Crystal  Space group  Functional  Result
Nb2Co2GaP  I-42d, #122  r2SCAN  unit-cell volume (Z = 4) 351.0 Å³; volume per atom 14.63 Å³
CdPbPF  P-6m2, #187  LDA  conventional cell volume 100.8 Å³; number of atoms in the cell 4
CsTa3O6(SeO3)2  P-3m1, #164  r²SCAN+rVV10  volume of the unit cell (18 atoms) 276.1 Å³
CeHfN2  P4/mmm, #123  PBEsol  unit-cell volume 53.57 Å³; number of atoms in the cell 4
In2Ga2AlSb5  C222_1, #20  r2SCAN  volume of the conventional unit cell 1258 Å³; number of formula units Z 4; volume per atom 31.45 Å³
In2PN  P3m1, #156  r2SCAN  unit-cell volume 243.5 Å³; number of atoms in the cell 12
YInAl2O6  R32, #155  PBEsol  volume of the conventional unit cell (hexagonal axes) 300.4 Å³; number of formula units Z 3
Cs4VCl6  P4/mnc  r²SCAN+U+rVV10  unit-cell volume 775.7 Å³; number of atoms in the cell 22
Nb6AgAu3  Amm2, #38  PET-OMat-S (machine-learned potential)  cell volume 360.8 Å³; number of formula units Z 2
ScTi2N2  Immm, #71  PBEsol  cell volume V 120.8 Å³; number of atoms in the cell 10
TiNiGe  Pnma  r2SCAN  volume of the conventional unit cell 164.5 Å³; number of atoms in the cell 12; volume per atom 13.71 Å³
defect chalcopyrite HgGa2Te4  I-4, #82  MACE-MPA-0+D3(BJ) (machine-learned potential)  conventional cell volume (14 atoms) 443.8 Å³; volume per atom 31.70 Å³
C4H8CaO10P2  P2/c, #13  r²SCAN+rVV10  cell volume (50 atoms) 490.5 Å³
Sc3RuCoAl2Ga2  Pm, #6  r2SCAN  conventional cell volume 148.7 Å³; number of atoms in the cell 9
Zn2VO4  Fd-3m  r2SCAN  cell volume (Z = 8) 592.0 Å³
Cd3PBrI2  Pm  MS-PBEl  cell volume V 262.2 Å³; number of formula units Z 1